Simulation summary

Sb2Te2O7 [C2/m]; MACE-MPA-0+D3(BJ) (machine-learned potential); unit cell volume (22 atoms): 341.5 Å³; volume per atom: 15.52 Å³
Co4PtMn3 [R3m]; PBEsol (remark: doubtful); unit cell volume (hexagonal axes): 267.0 Å³; number of formula units Z: 3
TlBa<sub>4</sub>InTa<sub>2</sub>O<sub>12</sub> [R-3, rhombohedral]; r²SCAN; unit cell volume (hexagonal axes, 60 atoms): 879.0 Å³
Ba<sub>3</sub>TaSe<sub>6</sub> [C2/m, monoclinic]; LDA; unit cell volume (Z = 2): 597.9 Å³
K2Ni3O2(AsO4)2 [R-3m]; r²SCAN+U; unit cell volume (hexagonal axes, 51 atoms): 797.1 Å³; volume per atom: 15.63 Å³
InGaNAs [Pmc21]; PET-OMat-S (machine-learned potential); unit cell volume (Z = 2): 155.1 Å³; volume per atom: 19.39 Å³
Ni<sub>2</sub>Pt<sub>2</sub>Cd [I4/mmm, tetragonal]; r²SCAN; unit cell volume: 141.2 Å³; number of atoms in the cell: 10; volume per atom: 14.12 Å³
V<sub>3</sub>Cr<sub>2</sub> [I4/mmm, tetragonal]; r²SCAN; unit cell volume (10 atoms): 123.7 Å³
Sc<sub>2</sub>FeIr<sub>3</sub> [P-3m1, trigonal]; PBE; unit cell volume: 94.32 Å³; number of formula units Z: 1
Ca2HoZn3 [P4/mmm]; r²SCAN; unit cell volume: 140.6 Å³; number of formula units Z: 1
Li<sub>3</sub>ScO<sub>3</sub> [P-31m, trigonal]; r²SCAN; unit cell volume (14 atoms): 133.3 Å³; volume per atom: 9.520 Å³
CrB-type HfNi; PET-OMAD-S (machine-learned potential); unit cell volume (Z = 4): 126.0 Å³
Bi<sub>2</sub>O<sub>2</sub>(SeO<sub>3</sub>) [Aem2, orthorhombic]; r²SCAN; unit cell volume: 486.1 Å³; number of formula units Z: 4; volume per atom: 15.19 Å³
Ti<sub>3</sub>Cr<sub>5</sub> [Im-3m, cubic]; PBEsol (remark: doubtful); unit cell volume: 204.9 Å³; number of atoms in the cell: 16
Lu2Sc2Cu4O4Se3S [I4mm]; PBEsol; unit cell volume (Z = 2): 467.6 Å³
NaNbO<sub>2</sub> [P6<sub>3</sub>/mmc, hexagonal]; r²SCAN; unit cell volume: 87.12 Å³; number of formula units Z: 2; volume per atom: 10.89 Å³